Calculated properties

PET-OMat-S (machine-learned potential) predicts that Sc2Ru3Sn in C2/m has a unit cell volume of 198.7 Å³ and a number of formula units Z of 2. r2SCAN+rVV10 gives MgY2 in I4/mmm a unit cell volume of 176.4 Å³, a number of formula units Z of 2 and a volume per atom of 29.41 Å³. PBEsol gives ZrPt6Si4 in P-6m2 a unit cell volume (Z = 1) of 165.7 Å³. r2SCAN gives EuIr6B4 in P6/mmm a unit cell volume (Z = 1) of 156.3 Å³ and a volume per atom of 14.21 Å³. HSE06 predicts that CsLuS2O8 in P-3m1 has a unit cell volume (12 atoms) of 220.9 Å³. PBEsol gives SrMg2BiSb in Cmcm a unit cell volume of 587.6 Å³ and a number of atoms in the cell of 20. r2SCAN+rVV10 gives PdSeS in P21/c a unit cell volume of 247.3 Å³ and a number of formula units Z of 4. PBE predicts that ZrAsH in P63/mmc has a unit cell volume of 84.36 Å³ and a number of atoms in the cell of 6. r2SCAN predicts that K2YScO4 in P2/c has a unit cell volume of 237.3 Å³ and a number of atoms in the cell of 16. HSE06 gives Ti3Pt2PdGa2Al in Amm2 a unit cell volume of 276.6 Å³ and a number of atoms in the cell of 18. r2SCAN+rVV10 predicts that Ba2Pt2SnSbGe4 in Amm2 has a unit cell volume (20 atoms) of 465.2 Å³. rVV10 gives Ge2Pb3ZnO6 in P4mm a unit cell volume (Z = 1) of 212.9 Å³. r2SCAN gives WRu2B5 in P-3m1 a unit cell volume of 150.7 Å³, a number of formula units Z of 2 and a volume per atom of 9.420 Å³. PBEsol predicts that rock-salt ScN in Fm-3m has a unit cell volume (8 atoms) of 89.45 Å³. PBEsol gives K4BeBi2 in R-3m a unit cell volume (hexagonal axes) of 866.6 Å³, a number of atoms in the cell of 21 and a volume per atom of 41.27 Å³. r2SCAN predicts that Y2CoNi3Si4 in P-4m2 has a unit cell volume (10 atoms) of 146.5 Å³ and a volume per atom of 14.65 Å³. OFR2 gives VTi2Si3C6 in P3m1 a unit cell volume (Z = 1) of 137.5 Å³. PBEsol predicts that Mn2Ni3Ge in P63/mmc has a unit cell volume of 145.0 Å³ and a number of atoms in the cell of 12. PBEsol gives Al2S3 in I41md a unit cell volume (20 atoms) of 471.1 Å³ and a volume per atom of 23.55 Å³. vdW-DF3-opt2 gives Mg3B4H2 in P-3m1 a unit cell volume (Z = 1) of 90.54 Å³. PBEsol gives Ti3Fe2Zn in P4/mmm a unit cell volume (Z = 1) of 79.20 Å³ and a volume per atom of 13.20 Å³. MACE-MPA-0 (machine-learned potential) gives double perovskite LiSr2ReO6 in Fm-3m a unit cell volume (Z = 4) of 499.8 Å³. LAK gives C15 LaIr2 a unit cell volume (24 atoms) of 474.0 Å³. PET-OMat-S (machine-learned potential) predicts that AuBe in R-3m has a unit cell volume (hexagonal axes, Z = 3) of 82.23 Å³.